Formula & Symmetry & Functional & Result \\
\hline
intermetallic Ta3Ru2Al & P4/mmm, #123 & SevenNet-l3i5 (machine-learned potential) & cell volume 97.93 Å³; number of atoms in the cell 6 \\
CaMoS4 (calcium molybdenum sulfide) & I41/a, #88 & PBEsol & cell volume 554.8 Å³; number of formula units Z 4; volume per atom 23.12 Å³ \\
KBr3 (potassium tribromide) & R-3m, #166 & WC & cell volume (hexagonal axes) 527.7 Å³; number of atoms in the cell 12; volume per atom 43.98 Å³ \\
Pb3HfNb2O9 (lead hafnium niobium oxide) & Cmmm, #65 & LDA & cell volume 397.7 Å³; number of formula units Z 2 \\